Simulation summary

[r²SCAN+rVV10] ThTl2As2O6 (C2/m, #12): electron mass within layers = 0.86 m_e, electron density of states mass = 3.2 m_e, effective density of conduction states at 300 K = 1.4e+20 per cm³, distance to the next conduction band = 0.61 eV, hole mass = 0.79 m_e, hole mass within layers = 1.1 m_e